Q: What does DFT-r2SCAN give for tetragonal SrZrO3 (I4/mcm)?
A: The cell volume is 278.4 Å³ and the number of formula units Z is 4.

Q: What does DFT-PBEsol give for La3Tl4Sn2 (C2/m)?
A: The cell volume V is 528.5 Å³ and the number of formula units Z is 2.

Task: estimate the PET-OMat-S (machine-learned potential) result for CsKAgSbCl6 (F-43m).
Answer: cell volume 1250 Å³, number of formula units Z 4 and volume per atom 31.25 Å³

Q: What does CHGNet 0.3.0+D3(BJ) (machine-learned potential) give for Rb3MoO3F3 (R3)?
A: The unit cell volume (hexagonal axes) is 575.6 Å³ and the number of formula units Z is 3.

Q: What does rev-vdW-DF2 give for Tl2Hg3Te4 (C2/c)?
A: The cell volume V (Z = 4) is 1175 Å³.

Q: What does DFT (LDA) give for HfZrC2 (R-3m)?
A: The conventional cell volume (hexagonal axes) is 146.9 Å³ and the number of formula units Z is 3.

Q: What does DFT-PBEsol give for CsCo4P3 (P4mm)?
A: The unit cell volume is 382.1 Å³ and the number of formula units Z is 3.

Q: What does DFT-PBE give for BeC2O (P-6m2)?
A: The unit-cell volume is 49.56 Å³, the number of formula units Z is 1 and the volume per atom is 12.39 Å³.

Task: estimate the DFT-r2SCAN result for WAlO4 (C2/m).
Answer: volume of the unit cell (24 atoms) 237.5 Å³

Q: What does DFT-HSE06 give for Nb8AlGaGe2 (P422)?
A: The conventional cell volume is 202.9 Å³, the number of formula units Z is 1 and the volume per atom is 16.91 Å³.

Q: What does MACE-MPA-0 (machine-learned potential) give for TaTiGe (P-62m)?
A: The unit cell volume (Z = 3) is 144.9 Å³.

Q: What does DFT-r2SCAN give for NiRh5Zn6 (Immm)?
A: The volume of the conventional unit cell is 313.2 Å³ and the number of atoms in the cell is 24.

Q: What does SevenNet-0 (machine-learned potential) give for TaVSi2P2 (P4mm)?
A: The unit cell volume (Z = 1) is 85.48 Å³.

Task: estimate the DFT-r2SCAN result for NdSm2Tb5 (Pbam).
Answer: unit cell volume 525.3 Å³ and number of atoms in the cell 16

Q: What does PBEsol+D3 give for CaTlO6I (P312)?
A: The cell volume is 128.4 Å³ and the number of atoms in the cell is 9.

Q: What does DFT-PBEsol give for La3Sb2Te (P63/mmc)?
A: The unit-cell volume (Z = 2) is 404.5 Å³.

Q: What does DFT-r2SCAN give for Y4PSe2Te (P2/m)?
A: The unit cell volume is 200.8 Å³, the number of atoms in the cell is 8 and the volume per atom is 25.10 Å³.

Task: estimate the DFT-r2SCAN result for Pr7InNb8O32 (C2).
Answer: unit-cell volume 1284 Å³ and number of atoms in the cell 96

Task: estimate the DFT-r2SCAN result for thorium oxyselenide (P4/nmm).
Answer: unit cell volume (6 atoms) 115.3 Å³

Task: estimate the r²SCAN+rVV10 result for GdCCl (C2/m).
Answer: cell volume V (12 atoms) 243.8 Å³

Q: What does DFT (LDA) give for As2Se3 (P-3m1)?
A: The cell volume V is 110.9 Å³ and the number of atoms in the cell is 5.

Task: estimate the DFT-r2SCAN result for Sc4ZnGa3 (R-3m).
Answer: conventional cell volume (hexagonal axes, Z = 3) 445.2 Å³

Task: estimate the DFT-r2SCAN result for TiWGe2Si2 (F222).
Answer: cell volume (24 atoms) 350.6 Å³

Task: estimate the MACE-MPA-0 (machine-learned potential) result for CuMgHBr2 (P2/m).
Answer: unit cell volume 103.5 Å³, number of formula units Z 1 and volume per atom 20.71 Å³